rocksalt tin telluride; G0W0 from HSE06 with spin-orbit coupling; E_inv (G0W0, negative for inverted bands): 0.01 eV; energy margin of the topological classification (G0W0): 0.01 eV; lasting inversion energy from one-shot GW: 0.01 eV